We ran r2SCAN+rVV10 on C<sub>3</sub>H<sub>8</sub>NNaO<sub>6</sub>S (space group P2<sub>1</sub>/c) and found that its effective mass of electrons along the crystallographic c axis is 7.4 m0 and its conduction-band effective mass along the bc-plane normal is 32 m0.
We ran r2SCAN on Hg<sub>2</sub>RbCs<sub>2</sub>F<sub>7</sub> (space group I4/mmm) and found that its electron eff. mass (ab plane) is 0.48 m0 and its effective mass of electrons along the crystallographic c axis is 0.75 m0.